First-principles data

monoclinic MnV2O6 (C2/m) by r²SCAN+U => mean Bader charge (Mn) 1.68 e, mean Bader charge (V) 2.32 e, mean Bader charge (O) -1.05 e
Rb5Ce2Cl12 (C2/m) by r²SCAN+U => mean Bader charge (Rb) 0.88 e, mean Bader charge (Ce) 2.23 e, mean Bader charge (Cl) -0.74 e
CuZnTe2 (I-42d) by r²SCAN+rVV10 => mean Bader charge (Cu) 0.23 e, mean Bader charge (Zn) 0.53 e, mean Bader charge (Te) -0.38 e
tetragonal ordered CoIn0.5Ga0.5 (P4/mmm) by r2SCAN => mean Bader charge (Co) -0.28 e, mean Bader charge (In) 0.32 e, mean Bader charge (Ga) 0.25 e